Computed values

- Fe₂CuAlC in No. 123: PBEsol+DMFT γ 25.820 mJ/(mol K²)
- L10 VIr in P4/mmm: PBEsol+DMFT γ 6.620 mJ/(mol K²)